Calculated properties

ZrTa<sub>3</sub>C<sub>4</sub> (C2/m, no. 12), [100] axis strained uniaxially by -1.6% by r²SCAN -> d<sub>max</sub> from Zr to its first coordination shell 2.303 angstrom, mean transverse strain ε<sub>trans</sub> 0.414 %
ZrS<sub>3</sub> (Cmcm, no. 63), [001] axis strained uniaxially by +1% by HSE06+D3 -> d<sub>max</sub> from Zr to its first coordination shell 2.711 angstrom, mean transverse strain ε<sub>trans</sub> -0.242 %